Calculated properties

Q: What does DFT-r2SCAN give for Y4CTeSe2 [#10]?
A: The plasma frequency is 2.86 eV, the rms Fermi velocity is 4.72 ×10⁵ m/s, the resistivity times mean free path is 30.1 ×10⁻¹⁶ Ω m², the lowest plasma frequency is 2.16 eV, the highest plasma frequency is 3.18 eV and the resistivity times mean free path along best axis is 24.6 ×10⁻¹⁶ Ω m².

Task: estimate the DFT-r2SCAN result for TaNb12Sn3 [#47].
Answer: plasma frequency 2.63 eV, rms Fermi velocity 2.15 ×10⁵ m/s, resistivity times mean free path 17.1 ×10⁻¹⁶ Ω m², lowest plasma frequency 2.38 eV, highest plasma frequency 2.82 eV and resistivity times mean free path along best axis 14.8 ×10⁻¹⁶ Ω m²

Q: What does DFT-r2SCAN give for ZrCoIrSn [#216]?
A: The plasma frequency is 0.30 eV, the rms Fermi velocity is 1.62 ×10⁵ m/s, the resistivity times mean free path is 985 ×10⁻¹⁶ Ω m² and the spin polarisation of current is 100 %.

Q: What does DFT-r2SCAN give for Pd3BiSb2 [#63]?
A: The plasma frequency is 5.66 eV, the rms Fermi velocity is 7.94 ×10⁵ m/s, the resistivity times mean free path is 12.9 ×10⁻¹⁶ Ω m², the lowest plasma frequency is 5.47 eV, the highest plasma frequency is 5.91 eV and the resistivity times mean free path along best axis is 11.8 ×10⁻¹⁶ Ω m².

Q: What does DFT-r2SCAN give for Mg3Al [#44]?
A: The plasma frequency is 7.61 eV, the rms Fermi velocity is 10.9 ×10⁵ m/s, the resistivity times mean free path is 9.78 ×10⁻¹⁶ Ω m², the lowest plasma frequency is 7.48 eV, the highest plasma frequency is 7.81 eV and the resistivity times mean free path along best axis is 9.19 ×10⁻¹⁶ Ω m².

Task: estimate the DFT-r2SCAN result for Sc3Pd4Ge4 [#71].
Answer: plasma frequency 2.90 eV, rms Fermi velocity 3.16 ×10⁵ m/s, resistivity times mean free path 21.5 ×10⁻¹⁶ Ω m², lowest plasma frequency 2.22 eV, highest plasma frequency 3.45 eV and resistivity times mean free path along best axis 17.4 ×10⁻¹⁶ Ω m²

Q: What does DFT-r2SCAN give for LaCo4Ga [P-6m2]?
A: The plasma frequency is 3.90 eV, the rms Fermi velocity is 3.09 ×10⁵ m/s, the resistivity times mean free path is 12.2 ×10⁻¹⁶ Ω m², the lowest plasma frequency is 3.36 eV, the highest plasma frequency is 4.81 eV and the resistivity times mean free path along best axis is 10.2 ×10⁻¹⁶ Ω m².

Q: What does DFT-r2SCAN give for TiZn5 [#65]?
A: The plasma frequency is 3.99 eV, the rms Fermi velocity is 4.82 ×10⁵ m/s, the resistivity times mean free path is 16.8 ×10⁻¹⁶ Ω m², the lowest plasma frequency is 3.71 eV, the highest plasma frequency is 4.42 eV and the resistivity times mean free path along best axis is 13.9 ×10⁻¹⁶ Ω m².

Q: What does DFT-r2SCAN give for MgV4AlC2 [#187]?
A: The plasma frequency is 2.86 eV, the rms Fermi velocity is 2.50 ×10⁵ m/s, the resistivity times mean free path is 17.4 ×10⁻¹⁶ Ω m², the lowest plasma frequency is 1.81 eV, the highest plasma frequency is 3.26 eV and the resistivity times mean free path along best axis is 13.9 ×10⁻¹⁶ Ω m².

Q: What does DFT-r2SCAN give for MgZr [P-3m1]?
A: The plasma frequency is 3.48 eV, the rms Fermi velocity is 4.41 ×10⁵ m/s, the resistivity times mean free path is 20.0 ×10⁻¹⁶ Ω m², the lowest plasma frequency is 3.03 eV, the highest plasma frequency is 3.68 eV and the resistivity times mean free path along best axis is 17.2 ×10⁻¹⁶ Ω m².

Task: estimate the DFT-r2SCAN result for MgZn4Ga4 [#139].
Answer: plasma frequency 9.53 eV, rms Fermi velocity 13.1 ×10⁵ m/s, resistivity times mean free path 7.50 ×10⁻¹⁶ Ω m², lowest plasma frequency 9.51 eV, highest plasma frequency 9.55 eV and resistivity times mean free path along best axis 7.29 ×10⁻¹⁶ Ω m²

Task: estimate the DFT-r2SCAN result for CaPdIn4 [#63].
Answer: plasma frequency 5.24 eV, rms Fermi velocity 8.93 ×10⁵ m/s, resistivity times mean free path 16.7 ×10⁻¹⁶ Ω m², lowest plasma frequency 4.45 eV, highest plasma frequency 6.02 eV and resistivity times mean free path along best axis 13.2 ×10⁻¹⁶ Ω m²